{"compound": "Sc5Ge2", "space_group": "C2/c", "system": "(111) slab", "method": "DFT-r2SCAN", "remark": "on (111), next to Sc", "r2SCAN activation energy for dissociation of adsorbed NH3 [eV]": 0.73, "adsorption energy ΔE_ads of NH3 dissociated into neighboring fragments, calculated with r2SCAN [eV]": -2.57, "transition-state energy ETS for dissociative adsorption of NH3 (r²SCAN) [eV]": -0.439}